{"compound": "YGaF6", "space_group": "Fm-3m", "method": "mBEEF", "volume of the conventional unit cell [Å³]": 536.5, "number of atoms in the cell": 32, "volume per atom [Å³]": 16.76}
{"compound": "Ta3GaN", "space_group": "Pm-3m", "method": "r2SCAN", "volume of the conventional unit cell (Z = 1) [Å³]": 74.90, "volume per atom [Å³]": 14.98}